| Formula | Space group | Case | Functional | MFP below which phonons contribute 50% of κ_lat at 300 K (r²SCAN, BTE) [nm] |
|---|---|---|---|---|
| N2 Na1 Re1 | P63/mmc | temperature: 300 | r2SCAN | 106.9 |